Zr on nitride planes Al·Al·Al·Al·Al·Al·Al·Al·Al·Al·Ga·Ga·Ga on GaN at +0.5% strain, In in channel plane 4 was studied in LDA (remark: planes in order from the GaN), where its sheet density equals 39.7 10¹²/cm², its mean barrier height equals 1.43 eV, its least buckling of a nitride plane equals 0.53 Å, its depth of the electron gas equals 7.18 Å and its subband splitting equals 0.966 eV.